Simulation summary

NbSe (space group P-6m2, #187) by PBEsol+DMFT => electronic heat capacity coefficient γ 4.250 mJ/(mol K²)
Fe2Co4CGe2 (space group I4/mmm, #139) by PBEsol+DMFT => electronic heat capacity coefficient γ 35.316 mJ/(mol K²)
LaEuPd4Si4 (space group P4/mmm, #123) by r²SCAN => energy above hull 2 meV/atom, cohesive energy 5.02 eV/atom, states at Fermi level 0.64 per eV per atom, unenhanced Sommerfeld coefficient 15.0 mJ/(mol K²), density 7.63 g/cm³
Au5Zn8 with Ni on 2 of 10 Au sites and Sb on 3 of 16 Zn sites by r²SCAN (remark: it fails the test of stability) => volume change on forming from the elements -2.29 %, heat of formation -0.1017 eV/atom, energy above competing phases 0.1028 eV/atom
NbMo6 (space group R-3m, #166) by PBEsol+DMFT => electronic heat capacity coefficient γ 9.072 mJ/(mol K²)
CoIr3 (space group Pm-3m, #221) by PBEsol+DMFT => electronic heat capacity coefficient γ 16.960 mJ/(mol K²)
scheelite HoVO4 by r²SCAN => isochoric heat capacity (50 K) 16.2 J/(mol K), isochoric heat capacity (100 K) 46.8 J/(mol K), isochoric heat capacity (200 K) 88.2 J/(mol K), isochoric heat capacity (298 K) 110.4 J/(mol K), isochoric heat capacity (600 K) 136.2 J/(mol K), isochoric heat capacity (1000 K) 144.6 J/(mol K)
amorphous In0.38Al0.23Si0.2Sn0.19O1.695 by r²SCAN+rVV10 (remark: a learned potential made the glass) => vibrational entropy at 300 K 2.16 k_B per atom, zero-point energy 78.1 meV/atom